Computed values

## ZrMoCN [P4/mmm, tetragonal]
AM05 results
volume of the unit cell: 43.96 Å³
number of formula units Z: 1

## Ni4FeGe3 [P4/mmm, tetragonal]
r²SCAN results
conventional cell volume (Z = 1): 98.40 Å³

## Ca15EuO32 [Amm2, orthorhombic]
r²SCAN results
volume of the unit cell: 1161 Å³
number of atoms in the cell: 96

## Ta2SrBa3O9 [P-3m1, trigonal]
MS1 results
cell volume: 238.0 Å³
number of formula units Z: 1

## SrCs2H4 [I4/mmm, tetragonal]
r²SCAN results
unit cell volume (14 atoms): 367.4 Å³

## Ba4Te3O [Pm-3m, cubic]
PET-OMAD-S (machine-learned potential) results
cell volume V (8 atoms): 305.4 Å³

## K2BaW2O8 [R-3m]
r2SCAN-L results
unit cell volume (hexagonal axes, 39 atoms): 674.3 Å³

## In6S7 [P21/m, monoclinic]
B3LYP results
volume of the conventional unit cell (26 atoms): 656.0 Å³
volume per atom: 25.23 Å³

## W2Hf4C3P3 [C2/c, monoclinic]
r²SCAN results
conventional cell volume: 676.8 Å³
number of atoms in the cell: 48
volume per atom: 14.10 Å³

## Mg2Ni2H3 [Cmmm]
GGA-PBEsol results
unit cell volume: 122.1 Å³
number of formula units Z: 2

## CoFe3Nb2 [P63/mmc, hexagonal]
GGA-PBEsol results
unit cell volume (12 atoms): 148.4 Å³
volume per atom: 12.36 Å³

## Hf2Sn3O10 [R-3m]
GGA-PBE results
conventional cell volume (hexagonal axes): 503.6 Å³
number of atoms in the cell: 45

## AlIn3NAs3 [P3m1, trigonal]
PBE+D3 results
cell volume V (8 atoms): 192.4 Å³

## BaSr3H6N2Se12 [P-6]
GGA-PBE results
volume of the unit cell: 554.3 Å³
number of atoms in the cell: 24

## Cd4S2TeSe [Pm, monoclinic]
r²SCAN results
volume of the unit cell: 228.0 Å³
number of formula units Z: 1

## Sn3Ge5 [P-43m, cubic]
GGA-PBEsol results
unit cell volume (8 atoms): 216.8 Å³
volume per atom: 27.10 Å³

## CsY2Zr2NbN6 [P-3m1]
r2SCAN+rVV10 results
unit-cell volume: 170.3 Å³
number of formula units Z: 1
volume per atom: 14.19 Å³

## SnMg2SiO6 [Cm, monoclinic]
GGA-PBE results
unit cell volume (20 atoms): 223.1 Å³
volume per atom: 11.15 Å³

## ScRhSi [Pnma]
r²SCAN results
cell volume: 190.9 Å³
number of formula units Z: 4

## Y2TeS [R3m, rhombohedral]
r²SCAN results
volume of the unit cell (hexagonal axes): 300.0 Å³
number of atoms in the cell: 12
volume per atom: 25.00 Å³

## BaIn4 [I4/mmm]
GGA-PBEsol results
conventional cell volume: 292.7 Å³
number of atoms in the cell: 10

## SnZn3Li2N4 [I-42m, tetragonal]
HSE06 results
cell volume V (Z = 2): 223.6 Å³
volume per atom: 11.18 Å³

## PbBaF6 [R-3, rhombohedral]
r2SCAN+rVV10 results
cell volume V (hexagonal axes, 24 atoms): 350.6 Å³
volume per atom: 14.61 Å³

## NiSc [Pm-3m, cubic]
LDA results
unit cell volume: 29.35 Å³
number of atoms in the cell: 2
volume per atom: 14.68 Å³

## Cu2CrGeSe4 [I-42m]
PET-OMat-S (machine-learned potential) results
unit cell volume: 362.4 Å³
number of formula units Z: 2

## In2KCsO2 [Cm, monoclinic]
r²SCAN results
conventional cell volume (12 atoms): 310.7 Å³
volume per atom: 25.89 Å³

## NiHfGe2 [Pmn21, orthorhombic]
GGA-PBEsol results
volume of the conventional unit cell: 125.0 Å³
number of atoms in the cell: 8

## TaNbN2 [P3m1]
PET-MAD-S 1.6 (machine-learned potential) results
unit cell volume: 127.7 Å³
number of formula units Z: 3
volume per atom: 10.64 Å³

## Hf4CO3 [Pmmm]
MACE-MPA-0 (machine-learned potential) results
unit cell volume: 95.99 Å³
number of atoms in the cell: 8

## B3N2P [P63/mmc, hexagonal]
GFN1-xTB (tight binding) results
remark: doubtful: it relaxed to a cell whose proportions differ from the given one's by over 8%
unit-cell volume (12 atoms): 130.2 Å³

## LaIn2NaP2 [P-3m1, trigonal]
r²SCAN results
unit-cell volume (6 atoms): 138.7 Å³
volume per atom: 23.12 Å³

## PtHfSe4 [P2/m, monoclinic]
PET-MAD-S 1.6+D3(BJ) (machine-learned potential) results
unit-cell volume: 138.6 Å³
number of atoms in the cell: 6
volume per atom: 23.11 Å³